Calculated properties

| Formula | Space group | Theory | Result |
|---|---|---|---|
| Co4MoTa | P-3m1, trigonal | r2SCAN+SOC | MAE per unit volume -2.72 MJ/m³; anisotropy energy E_ani -0.32 meV per magnetic atom; magnetic polarization J (spin only) 1.11 T |
| Fe8NbY3 | R3m, rhombohedral | r2SCAN+SOC | MAE per unit volume 0.12 MJ/m³; anisotropy energy E_ani 0.016 meV per magnetic atom; anisotropy field 0.34 T; magnetic hardness parameter √(K/(μ₀M_s²)) 0.44; theoretical maximum energy product 143 kJ/m³; magnetic polarization J (spin only) 0.87 T |
| RhMn2N | R-3m, rhombohedral | r2SCAN+SOC | MAE per unit volume 2.15 MJ/m³; anisotropy energy E_ani 0.31 meV per magnetic atom |
| MnBrCl2 | C2/m, monoclinic | r2SCAN+SOC | MAE per unit volume 0.28 MJ/m³; anisotropy energy E_ani 0.17 meV per magnetic atom |